monoclinic Cs3Ga4H4Rb (Pm); SevenNet-0 (machine-learned potential); volume of the conventional unit cell: 447.3 Å³; number of formula units Z: 1
CaInGe (P3m1); DFT-PBEsol; volume of the conventional unit cell (3 atoms): 75.06 Å³; volume per atom: 25.02 Å³